{"compound": "Ca2AgGaF8", "space_group": "Cmmm", "method": "DFT-r2SCAN", "Bader partial charge averaged over Ag sites [e]": 0.77, "Bader partial charge averaged over Ca sites [e]": 1.70, "Bader partial charge averaged over Ga sites [e]": 2.21, "Bader partial charge averaged over F sites [e]": -0.80}
{"compound": "V15Au", "space_group": "Pmmm", "method": "DFT-r2SCAN", "V 3d PDOS at EF (states/eV/V atom)": 1.02, "Au 5d PDOS at EF (states/eV/Au atom)": 0.15}
{"compound": "Y12Pd6Al", "space_group": "Im-3", "method": "DFT-r2SCAN", "number of interstitial electrons per formula unit": 0.56}
{"compound": "Y2ScCu6", "space_group": "P6/mmm", "method": "DFT-r2SCAN", "E_form [eV/atom]": -0.2}
{"compound": "BaMg2P2", "space_group": "P-3m1", "system": "Ba monovacancy", "method": "r2SCAN+rVV10 with HSE06 band edges", "(−2/−1) double acceptor level above the valence band [eV]": 0.60, "(−2/−1) double acceptor level below the conduction band [eV]": 1.19}
{"compound": "Hf4Ir3Pd", "space_group": "Pm", "method": "DFT-r2SCAN", "remark": "metallic, and in good metals electrons carry most of the heat", "K/G": 3.80, "longitudinal speed of sound [km/s]": 3.89, "transverse sound velocity [km/s]": 1.72, "Debye-averaged speed of sound [km/s]": 1.94, "Debye temperature [K]": 220, "minimum lattice thermal conductivity κ_min [W/(m K)]": 0.59}
{"compound": "Zr6Co16Ge7", "space_group": "Fm-3m", "method": "DFT-r2SCAN", "Zr 4d PDOS at EF (states/eV/Zr atom)": 0.39, "Co 3d PDOS at EF (states/eV/Co atom)": 0.43, "Ge 4s PDOS at EF (states/eV/Ge atom)": 0.008, "Ge 4p PDOS at EF (states/eV/Ge atom)": 0.17}
{"compound": "Mg3YCu8", "space_group": "Cm", "system": "Mn-for-Cu substitution (site 1 of 4), 1 of 24 replaced", "method": "DFT-PBEsol", "substitutional energy [eV]": 0.9}